DFT results

With r2SCAN meta-GGA, we obtain for Ba5SrZn4 (P4/mmm) a permittivity at 633 nm (ε1) of -6.4 and a permittivity at 633 nm (ε2) of 11.
With r2SCAN+U+rVV10, we obtain for RbCoCl3 (P63/mmc) (at 300 K) a frequency below which heat is carried (50%) of 57 cm-1 and a frequency below which heat is carried (90%) of 194 cm-1.
With r2SCAN meta-GGA, we obtain for LaY2Rh9 (R-3m) a bulk modulus of 174 GPa.
With r2SCAN meta-GGA, we obtain for SrEuHf2O6 (Cmmm) a mean electron effective mass of 0.49 electron masses.
Calculations on LiNbO3-type LiOsO3 (R3c) with r2SCAN meta-GGA yield a volume of 9.8 Å³ per atom.
Calculations on a vacancy of Ga next to a vacancy of O in β-Ga2O3 (C2/m) with HSE06 hybrid DFT (remark: v_Ga–v_O can rearrange into a lower defect; at or just beyond a band edge in HSE06) yield a transition level above valence band (-1/-3) of 4.18 eV and a transition level below conduction band (-1/-3) of 0.00 eV.
Calculations on BaBiF7 (Pa-3) with r2SCAN meta-GGA yield a mean Bader basin volume (Ba) of 23.0 Å³, a mean Bader basin volume (Bi) of 11.2 Å³ and a mean Bader basin volume (F) of 13.2 Å³.
With r2SCAN+rVV10 with HSE06 band edges, we obtain for a zinc-site vacancy (V_{Zn}) in C10H10N2S6Zn (C2/c) (remark: further charges may be stable) a zero phonon line (hole capture at charge -1) of 2.82 eV.
Calculations on Pb4HgSe5 (I4/mmm) with r2SCAN+rVV10 yield a band centre from the Fermi level (filled shells, Se 4p) of -2.48 eV.
With r2SCAN meta-GGA, we obtain for HfNb2Mn3 (P4/mmm) a shear modulus of 91.3 GPa, a Young's modulus of 238 GPa, a Poisson ratio of 0.30, a density of 10 g/cm³, a hydrostatic bulk modulus of 201 GPa and a universal anisotropy index of 0.79.
With r2SCAN meta-GGA, we obtain for Zr4Nb3 (P21/m) a resistivity times mean free path along worst axis of 15.7 ×10⁻¹⁶ Ω m².
Calculations on the (001) facet of B1 neodymium monophosphide (5.8 Å thick film) with DFT (PBEsol) yield a largest spin moment on one atom of 3.044 μB.
With HSE06 hybrid DFT, we obtain for the (010) facet of Fr2Tl3I5 (C2/m) (7.6 Å thick film) a surface ionization energy of 5.19 eV.
Calculations on n-type conduction in AgB4O6F (C2) with r2SCAN with spin–orbit coupling yield a highest power factor over relaxation time (300 K) of 3.4 ×10¹⁰ W/(m K² s), a highest power factor over relaxation time (600 K) of 9.4 ×10¹⁰ W/(m K² s) and a highest power factor over relaxation time (900 K) of 16 ×10¹⁰ W/(m K² s).
With DFT (PBEsol), we obtain for Zr6In2N (Fm-3m) a formation energy of -0.64 eV per atom.
Calculations on the Mg 2p3/2 core level of MgZn7O8 (Cm) with HSE06 hybrid DFT yield a binding energy from the valence band top of 47.14 eV.